Simulation summary

Compound	Symmetry	Functional	Result
La3Ga4ClF	#160	r²SCAN+rVV10	unit cell volume (hexagonal axes) 634.2 Å³; number of formula units Z 3
Ca3BN4	#123	DFT-r2SCAN	unit cell volume 113.1 Å³; number of atoms in the cell 8
cesium rubidium strontium chloride (CsRbSr2Cl6)	#38	DFT-PBE	unit cell volume 687.7 Å³; number of formula units Z 2
IrPdCuGa	F-43m	rev-vdW-DF2	unit cell volume 220.5 Å³; number of formula units Z 4; volume per atom 13.78 Å³
potassium sodium copper oxide (KNa2CuO2)	#107	DFT-r2SCAN	unit cell volume (12 atoms) 201.0 Å³
TaRh2Al intermetallic	#123	HISS	unit cell volume 56.55 Å³; number of atoms in the cell 4
SrMn(CO3)2	#155	r²SCAN+U	unit cell volume (hexagonal axes) 367.2 Å³; number of formula units Z 3; volume per atom 12.24 Å³
Pt3Cd	Pm-3m	PET-OMat-S (machine-learned potential)	unit cell volume 65.91 Å³; number of atoms in the cell 4; volume per atom 16.48 Å³